First-principles data

At the DFT-PBE level, tetragonal CsBa2Ta3O8S2 [No. 123] shows a net magnetic moment of 0.00 μB per formula unit.